First-principles data

At the r2SCAN level, WPd14Cu [P4/mmm] shows a mean Bader charge (W) of 1.24 e, a mean Bader charge (Pd) of -0.11 e and a mean Bader charge (Cu) of 0.32 e.
According to r2SCAN, monoclinic Au$_3$O$_2$(CO$_3$)$_2$ [P2$_1$/c] has a formation energy of -0.67 eV/atom.
At the HSE06 level, triclinic C$_{14}$H$_{13}$NO$_6$Zn [P$\bar{1}$] shows a calculated least direct gap of 4.01 eV and a calculated band gap with spin-orbit coupling of 4.00 eV.
According to PBEsol, rhombohedral LiBi$_2$NbO$_6$ [R3] has a volume of 13.1 Å³/atom.
At the r²SCAN with HSE06 band edges level, Hf vacancy in cotunnite HfO2 [Pnma] (in the growth that favours it most) shows a formation energy with Fermi level at valence band top (charge +2) of 5.29 eV, a formation energy with Fermi level at valence band top (charge 0) of 6.66 eV, a formation energy with Fermi level at valence band top (charge -2) of 8.64 eV, a formation energy with Fermi level at valence band top (charge -3) of 10.37 eV and a formation energy with Fermi level at valence band top (charge -4) of 12.46 eV.
According to r²SCAN+D3, 7M weberite Ca$_2$Ta$_2$O$_7$ has a formation energy of -3.34 eV/atom.
According to r2SCAN, tetragonal Ca$_5$GaAl$_2$ [I4/mcm] has a states at the Fermi level per eV per atom of its element (Ca 3d) of 0.39, a states at the Fermi level per eV per atom of its element (Ga 4s) of 0.010, a states at the Fermi level per eV per atom of its element (Ga 4p) of 0.65 and a states at the Fermi level per eV per atom of its element (Al 3p) of 0.96.
Experimentally, unstrained BaO (NaCl type, Fm-3m) has a smallest direct gap of 3.98 eV (single crystal, 2 K, direct gap at X point). According to B3LYP, NiAs-type BaO [P63/mmc] (+2.4% uniaxial strain along [1-100]) has a calculated smallest direct gap of 4.244 eV, an energy relative to the unstrained cell of 2.767 meV/atom and a uniaxial stress, positive in tension of 1.730 GPa.
At the r2SCAN level, Sc3MgPd4 [R-3m] shows an interband ε2 (3 eV) of 5.8 and an interband ε2 (5 eV) of 13.
According to r²SCAN with HSE06 band edges, F on O's site in AgPO3 [P21/c] (site 4e at 0.38 0.73 0.06, in the growth that favours it most) has a formation energy with Fermi level in mid gap of 1.03 eV.
According to r²SCAN+rVV10, monoclinic Y$_4$BiTeSe$_2$ [P2/m] has a mean Bader basin volume (Y) of 16.7 Å³, a mean Bader basin volume (Bi) of 41.7 Å³, a mean Bader basin volume (Te) of 40.1 Å³ and a mean Bader basin volume (Se) of 32.5 Å³.
According to HSE06, Sn substituting for Sb (next to 1 Al and 3 In) in In5AlAs4Sb2 [P1] (1 in 4) (remark: doubtful: it includes the strain energy of another functional's geometry) has a substitution energy of 1.14 eV.
According to LDA, In substituting for Sn (site 5 of 5) in Sn5Ge11 [Pm] (1 in 10) has a calculated gap between filled and empty levels of 0.000 eV.
According to EV93, hexagonal Al$_2$CuAgO$_4$ [P$\bar{6}$m2] (remark: doubtful) has a hole mass (harmonic mean over directions) of 6.790 m_e.
According to r²SCAN+rVV10, Nb2SiO7 [P2/c] has a volume of 11.9 Å³/atom.
At the r²SCAN+rVV10 level, cubic La$_4$AsSe$_3$ [Pm$\bar{3}$m] shows an elastic constant (C11) of 185 GPa, an elastic constant (C12) of 20.7 GPa and an elastic constant (C44) of 23.9 GPa.
At the PET-OMat-S (machine-learned potential) level, Ga substituting for Ge (site 2 of 3) in Ge3Zr2TiO9 [P3] (1 in 9) shows a substitution energy of 0.55 eV.
At the r2SCAN level, Sc2CoAl3 [P63/mmc] shows a shear modulus of 87.5 GPa, a Young's modulus of 207 GPa, a Poisson ratio of 0.18, a density of 3.85 g/cm³, a hydrostatic bulk modulus of 109 GPa and a universal anisotropy index of 0.03.
According to r²SCAN+rVV10, monoclinic TcC$_4$H$_6$S$_4$ [C2/m] has a gap slope with pressure of -51.4 meV/GPa, a calculated gap slope with log volume of 0.68 eV, a calculated least direct gap slope with log volume of 0.33 eV and a hydrostatic bulk modulus of 13.3 GPa.
At the r2SCAN level, orthorhombic CuAlSnS$_4$ [Imma] shows a mean Bader charge (Cu) of 0.59 e, a mean Bader charge (Al) of 2.35 e, a mean Bader charge (Sn) of 1.69 e and a mean Bader charge (S) of -1.16 e.
According to r2SCAN, trigonal ordered Zr$_{0.25}$Ti$_{0.75}$As [P3m1] has a field gradient Vzz (Zr) of -2.57 ×10²¹ V/m², a field gradient's asymmetry (Zr) of 0.00, a quadrupole coupling size (Zr) of 11.0 MHz and a highest NQR line (Zr) of 3.29 MHz.
According to HSE06+SOC, tetragonal MgTiNi$_2$Sb$_2$ [I$\bar{4}$2d] has a undoped conductivity over relaxation time (a, 300 K) of 7.3e-05 ×10¹⁸ per Ω m s, a undoped conductivity over relaxation time (a, 600 K) of 0.041 ×10¹⁸ per Ω m s, a undoped conductivity over relaxation time (a, 900 K) of 0.45 ×10¹⁸ per Ω m s, a undoped conductivity over relaxation time (c, 300 K) of 4e-05 ×10¹⁸ per Ω m s, a undoped conductivity over relaxation time (c, 600 K) of 0.027 ×10¹⁸ per Ω m s and a undoped conductivity over relaxation time (c, 900 K) of 0.34 ×10¹⁸ per Ω m s.
According to r2SCAN, Al(IO3)3 [P63] has a hole mass (in the ab plane) of 24 m_e and a hole mass (along c) of 4.8 m_e.
At the r²SCAN+rVV10 level, P63/mmc NbSe2(0001) on Fm-3m PbPo(111) (remark: this method failed a lab check: work of separation) shows a work of separation of 0.447 J/m².